DFT results

## Sc₃SbO₇ [C222₁]
r²SCAN results
remark: signs depend on the cell's orientation
SHG coefficient d14: 0.05 pm/V

## CaErAgTe₃ [P2₁/m]
r2SCAN+rVV10 results
remark: 4f levels left out
ΔE_hull: 5 meV per atom
density: 6.61 g/cc
DFT+SOC formation energy: -1.332 eV per atom

## ZrAsS [Immm]
r²SCAN results
imaginary part of the dielectric constant due to interband transitions at 3 eV: 14
imaginary part of the dielectric constant due to interband transitions at 5 eV: 9.9

## Sc₃TiSn₂N₂ [P3m1]
PBEsol results
bulk modulus B: 126 GPa

## Cs2PaTe3O12 [R-3m]
r²SCAN results
unscreened plasma energy of the conduction electrons: 2.01 eV
unscreened plasma energy (minimum over polarisation directions): 0.37 eV
lowest bulk plasmon energy: 1.23 eV
interband absorption onset energy: 3.15 eV
transparency window width above the plasmon energy: 1.92 eV
opaque-surface solar absorptance α_sol: 80 %

## Cu₄ZrSe₄ [I-42m]
r²SCAN results
remark: signs depend on the cell's orientation
optical-phonon contribution to the Pockels tensor element r63: -0.76 pm/V
optical-phonon contribution to the Pockels tensor element r41: -0.95 pm/V

## Sc₂ZrAu₄Zn₂ [Amm2]
r²SCAN results
magnitude of the Zr quadrupole coupling constant: 7.31 MHz
highest Zr NQR frequency: 2.19 MHz
main component Vzz of the EFG tensor at Zn: -2.73 ×10²¹ V/m²
(Vxx − Vyy)/Vzz at the Zn site: 0.40
magnitude of the Zn quadrupole coupling constant: 8.04 MHz
highest Zn NQR frequency: 2.34 MHz

## Rb₃CePr₂S₆ [C2/m]
r2SCAN+rVV10 results
remark: 4f levels left out
ΔE_hull: 0.0 meV per atom
density: 4.08 g/cc
M_tot (excl. Pr 4f): 1 μB per formula unit

## amorphous Si14Ge5Se81
r2SCAN with HSE06's shift results
remark: a learned potential made the glass; this method failed a lab check: Tauc gap, between like materials
calculated Tauc band gap: 1.746 eV

## PbTh(AsO₄)₂ [C2/m]
HSE06 results
calculated smallest direct band-gap energy Eg,dir: 5.61 eV
calculated E_gap with SO coupling: 5.10 eV
calculated lowest direct energy gap with spin–orbit effects: 5.16 eV

## ErSi/Si(110) metal-semiconductor junction
r2SCAN with HSE06 band edges results
remark: this method failed its lab check; 4f levels left out
Schottky barrier to the conduction band: 0.51 eV
Schottky barrier to the valence band: 0.61 eV
measured: ErSi on Si: Schottky barrier for electrons 0.28 eV (film, to inversion layer on p-type Si), Schottky barrier for holes 0.84 eV (p-type substrate)

## BaMn₂As₂ [I4/mmm]
r²SCAN results
volume per atom: 23 Å³ per atom